Calculated properties

- Gd3Hg5 intermetallic in Cmcm, (1 1 1) face: RPBE (remark: on (111), next to Gd) final-state energy E_FS for NH3 dissociation (adjacent fragments, RPBE) -0.80 eV